Calculated properties

Calculations on orthorhombic Nb3V2Mo [Cmmm, No. 65] with r²SCAN yield a net moment per formula unit of 0.00 μB.
Calculations on orthorhombic BaLu2O4 [Pnma, No. 62] with r²SCAN yield a net moment per formula unit of 0.00 μB.
Calculations on orthorhombic B2P2O7F2 [P21212, No. 18] with r²SCAN yield a net moment per formula unit of 0.00 μB.
Calculations on monoclinic MnB4 [P21/c, No. 14] with r2SCAN0 (remark: in its own antiferromagnetic order) yield a net moment per formula unit of 0.00 μB.